First-principles data

| formula | space group | system | experiment | functional | result |
|---|---|---|---|---|---|
| Sr2SnS3F2 | #62 | using the r²SCAN-relaxed structure | - | mTASK | computed smallest valence-to-conduction band separation at the same k-point 3.43 eV |
| RbFeSe2 | C2/c | - | - | HSE06 | computed smallest valence-to-conduction band separation at the same k-point 2.31 eV |
| La3WN5 | #140 | - | - | HSE06 | computed smallest valence-to-conduction band separation at the same k-point 1.64 eV; computed energy gap including spin-orbit interaction 1.58 eV; computed minimum direct band gap with spin-orbit coupling 1.60 eV |
| defect chalcopyrite zinc indium telluride | - | at the r2SCAN+rVV10 geometry | smallest direct gap 1.87 eV (reflectivity) | r²SCAN0 | computed smallest valence-to-conduction band separation at the same k-point 2.60 eV |